r2SCAN with HSE06 band edges run on rhombohedral SmOF, Zr atom occupying a Sm lattice site finished: number of unpaired non-4f electrons (q = +1) = 0.00, number of unpaired non-4f electrons (q = 0) = 1, number of unpaired non-4f electrons (q = -1) = 0.00
r2SCAN with HSE06 band edges run on monoclinic zinc rhodium fluoride ZnRhF5 (C2/c, #15), Dy atom occupying a Zn lattice site (remark: further charges may be stable) finished: number of unpaired non-4f electrons (q = +1) = 0.00, number of unpaired non-4f electrons (q = 0) = 1
r2SCAN with HSE06 band edges run on beta-SrCN2 (R-3m, #166), Nd atom occupying a Sr lattice site (remark: further charges may be stable) finished: number of unpaired non-4f electrons (q = +1) = 0.00, number of unpaired non-4f electrons (q = 0) = 1
r2SCAN+rVV10 with HSE06 band edges run on alpha-Bi2O2(SeO3), Er atom occupying a Bi lattice site, 8d: 0.11, 0.09, 0.47 finished: number of unpaired non-4f electrons (q = +3) = 1, number of unpaired non-4f electrons (q = +2) = 0.00, number of unpaired non-4f electrons (q = 0) = 0.00